{"compound": "UCo2N2", "space_group": "P21/c", "method": "r2SCAN", "remark": "the magnetic order is undecided", "net magnetization [μB per atom]": 0.70}
{"compound": "MnGaGe", "space_group": "P4/nmm", "method": "r2SCAN", "net magnetization [μB per atom]": 1.03, "measured": "saturation moment per atom 0.553 μB (Cu2Sb type)"}
{"compound": "Sn4PdTe4", "space_group": "R3m", "method": "r²SCAN+rVV10", "net magnetization [μB per atom]": 0.00}
{"compound": "NpPu2F11", "space_group": "Ibam", "method": "r²SCAN+U", "net magnetization [μB per atom]": 0.86}
{"compound": "CuO", "space_group": "P42/mmc", "method": "r²SCAN+rVV10", "net magnetization [μB per atom]": 0.00}
{"compound": "C10H8N4O14SYb2", "space_group": "C2/c", "method": "r²SCAN+rVV10", "net magnetization [μB per atom]": 0.05}
{"compound": "VZrBr6", "space_group": "P-31m", "method": "r²SCAN+U+rVV10", "net magnetization [μB per atom]": 0.00}
{"compound": "MnC2O4·2H2O", "space_group": "C2/c", "method": "r²SCAN+U+rVV10", "net magnetization [μB per atom]": 0.00}